ordered Rb0.5Na0.5AgCl2 (space group I222, orthorhombic) was studied in HSE, where its computed minimum vertical gap between the valence and conduction bands equals 3.79 eV and its bandgap calculated with spin–orbit coupling (SOC) equals 2.83 eV.
Li2CaF4 (space group I422, tetragonal) was studied in HSE, where its computed minimum vertical gap between the valence and conduction bands equals 9.91 eV.
Within r²SCAN+U, BaMoF6 (space group R-3, rhombohedral) is found to have a computed minimum vertical gap between the valence and conduction bands of 2.02 eV.
FeSn2F11 (space group Ibam, orthorhombic) was studied in HSE, where its computed minimum vertical gap between the valence and conduction bands equals 4.67 eV and its bandgap calculated with spin–orbit coupling (SOC) equals 4.65 eV.
Within HSE, AgSbSe (space group Pnma, orthorhombic) is found to have a computed minimum vertical gap between the valence and conduction bands of 0.63 eV.
Within r²SCAN, BaMgO2 (space group P4/nmm, tetragonal) is found to have a computed minimum vertical gap between the valence and conduction bands of 3.34 eV.
KInW2O8 (space group P-3m1, trigonal) was studied in HSE, where its computed minimum vertical gap between the valence and conduction bands equals 6.33 eV, its bandgap calculated with spin–orbit coupling (SOC) equals 6.26 eV and its computed spin-orbit-corrected direct band-gap energy equals 6.31 eV.
Within GW (G₀W₀@r²SCAN), Sr3Ge2O7 (space group I4/mmm) is found to have a computed minimum vertical gap between the valence and conduction bands of 4.58 eV, a quasiparticle residue at the top of the valence band of 0.78, a Z_CBM of 0.83, a bandgap calculated with spin–orbit coupling (SOC) of 4.01 eV and a computed spin-orbit-corrected direct band-gap energy of 4.55 eV.